[r2SCAN+U] Mo3 O5 (C2/c, no. 15): volume of the unit cell (32 atoms) = 391.0 Å³
[r²SCAN] Bi2 Ca1 Se3 Te1 (P3m1, no. 156): volume of the unit cell (Z = 9) = 1923 Å³, volume per atom = 30.53 Å³